| Compound | Symmetry | Theory | Remark | Result |
|---|---|---|---|---|
| cubic nickel disilicide (111)/orthorhombic InGaN$_2$ (010) [wurtzite (10-10)] interface | - | r²SCAN+rVV10 with HSE06 band edges | this method failed a lab check: a barrier's change between two metals on one substrate | electron injection barrier -0.256 eV; hole injection barrier 1.85 eV |
| C4H6ON2S2 | P-1 | r²SCAN+rVV10 | - | second-order elastic constant C$_{24}$ -0.9 GPa; second-order elastic constant C$_{25}$ 0.2 GPa; second-order elastic constant C$_{26}$ -0.3 GPa; second-order elastic constant C$_{34}$ 2.1 GPa; second-order elastic constant C$_{35}$ 2.7 GPa; second-order elastic constant C$_{36}$ -1.1 GPa |